Calculated properties

Formula & Space group & Method & Quadrupole coupling size (S) [MHz] & Highest NQR line (S) [MHz] \\
\hline
rhombohedral YLuBa$_3$S$_6$ & R$\bar{3}$c & r2SCAN+rVV10 & 2.34 & 1.32 \\